Q: What does DFT-PBEsol give for ZnH12TeO9 (R3)?
A: The atomic volume is 8.5 Å3/atom.

Task: estimate the DFT-r2SCAN result for Mg6Ag5Zn (P2/m).
Answer: formation energy per atom -0.19 eV per atom

Q: What does DFT-r2SCAN give for Zr2Co3Ni (R-3m)?
A: The electronic density of states at the Fermi level N(E_F) is 0.86 per eV per atom.

Task: estimate the DFT-r2SCAN result for Ag3Au4Sn (I4/mmm).
Answer: imaginary part of the dielectric constant due to interband transitions at 3 eV 6.8 and imaginary part of the dielectric constant due to interband transitions at 5 eV 4.3

Task: estimate the DFT-r2SCAN result for the (110) facet of Sr2PdAg (Fm-3m) (13.2 Å film) (remark: doubtful).
Answer: density of states N(E) averaged over approximately E_F ± 0.2 eV 0.522 states/eV per atom

Q: What does r2SCAN with spin–orbit coupling give for positive charge carriers (holes) in TeS (P1) (remark: The undoped crystal's own electrons and holes change the coefficient by 10 μV/K or more up to 10¹⁸ per cm³ at 900 K, and the second set's often at heavier doping and lower temperature too. Those values hang on the gap, and on giving electrons and holes the same relaxation time. r2SCAN usually makes a gap too narrow. HSE06 gives these bands a gap of 1.33 eV)?
A: The absolute Seebeck coefficient S(T = 600 K) at doping level N = 1e+18 cm⁻³ is 638 uV/K, the absolute Seebeck coefficient S(T = 600 K) at doping level N = 1e+19 cm⁻³ is 441 uV/K, the absolute Seebeck coefficient S(T = 600 K) at doping level N = 1e+20 cm⁻³ is 254 uV/K and the absolute Seebeck coefficient S(T = 600 K) at doping level N = 1e+21 cm⁻³ is 95 uV/K.

Q: What does DFT-r2SCAN give for ZrGaAl6 (Cmmm)?
A: The shear modulus μ is 49.7 GPa, the E-modulus is 126 GPa, the Poisson's ratio σ is 0.27, the theoretical density is 3.95 g cm⁻³ and the bulk modulus −V(∂P/∂V) is 90.7 GPa.

Q: What does DFT-r2SCAN give for AgRhF4 (C2/c)?
A: The elastic stiffness C46 is -5.5 GPa.

Q: What does DFT-PBEsol give for Mg3RhPt2 (P-3m1)?
A: The density of states N(E) averaged over approximately E_F ± 0.4 eV is 0.244 states/eV per atom.

Q: What does DFT-r2SCAN give for AgAuGa2Se4 (I-4)?
A: The formation energy per atom is -0.46 eV per atom.

Task: estimate the DFT-r2SCAN result for Mg4ZnS2SeTe2 (Cm) (remark: doubtful).
Answer: orientationally averaged effective hole mass (harmonic average) 0.667 m_0

Q: What does DFT-r2SCAN give for Tl2SrMgF6 (C2/m)?
A: The r2SCAN band gap before spin-orbit correction is 4.66 eV.

Task: estimate the DFT-r2SCAN result for ScPt3In2 (Cmmm).
Answer: formation energy per atom -0.83 eV per atom

Q: What does r2SCAN+rVV10 give for Ag(001) on Zr-terminated Zr2SnC(0001)?
A: The work of separation W_sep is 3.26 J/m2, the W_ad (capped at 2γ_metal) is 2.59 J/m2, the contact angle θ is 0 deg and the equilibrium interfacial distance d_0 is 2.41 Å.

Task: estimate the DFT-r2SCAN result for Pd7Pt5 (C2/m).
Answer: Pd 4d PDOS at E_F (states/eV/Pd atom) 1.25 and Pt 5d PDOS at E_F (states/eV/Pt atom) 1.36

Task: estimate the r2SCAN+rVV10 result for HfH2(112) grown on InGaP2(100) [zincblende (110)] (remark: this method failed a lab check: work of separation).
Answer: work of separation W_sep 1.82 J/m2

Task: estimate the DFT-HSE06 result for KBBr4 (Pmn21).
Answer: calculated minimum direct band gap 5.99 eV and calculated band gap including spin-orbit coupling 5.88 eV

Q: What does r2SCAN+rVV10 give for C17H11NdO11 (P-1) (remark: 4f levels left out)?
A: The hull distance is 184 meV per atom and the theoretical density is 2.27 g cm⁻³.

Q: What does r2SCAN+rVV10 with HSE06 band edges give for BaI2(001)/Bi2TeO6(110)?
A: The valence band offset of BaI2 with respect to Bi2TeO6 is 1.20 eV and the conduction band offset of BaI2 with respect to Bi2TeO6 is 2.13 eV.

Task: estimate the PBEsol+DMFT result for Co3Si (Pm-3m).
Answer: maximum long-time d-shell magnetic moment in the paramagnetic phase 0.468 μ_B, largest equal-time local magnetic moment of any d shell 1.495 μ_B and mass enhancement m*/m 1.816

Task: estimate the DFT-r2SCAN result for Ca4BiAsO (I4mm).
Answer: vibrational free energy F_vib at T = 50 K 33 meV per atom, vibrational free energy F_vib at T = 100 K 28 meV per atom, vibrational free energy F_vib at T = 200 K 9 meV per atom, vibrational free energy F_vib at T = 298 K -21 meV per atom, vibrational free energy F_vib at T = 600 K -155 meV per atom and vibrational free energy F_vib at T = 1000 K -392 meV per atom

Task: estimate the DFT-r2SCAN result for FrY(SeO4)2 (P-3).
Answer: atomic volume 19.8 Å3/atom

Q: What does DFT-r2SCAN give for LaNiCuIn2 (P4/nmm)?
A: The color coordinate L* is 78, the CIE a* is -4, the b* coordinate in CIELAB colour space is 5 and the chroma in the CIE L*a*b* colour space is 6.

Task: estimate the DFT-r2SCAN result for the (331) facet of La2FePd6 (Fm-3m).
Answer: γ_surf 1.35 J/m2